| crystal | symmetry | method | result |
|---|---|---|---|
| MgScIrSn | F-43m, #216 | GGA-PBEsol | harmonic mean of the directional hole effective masses 0.445 mₑ; isotropic shear modulus μ (Hill approximation) 38.81 GPa; Hill Young's modulus EH 105.8 GPa; elastic tensor component C11 140.1 GPa; elastic tensor component C12 122.8 GPa |
| Mg3HgS4 | P-43m, #215 | rSCAN | harmonic mean of the directional hole effective masses 0.589 mₑ |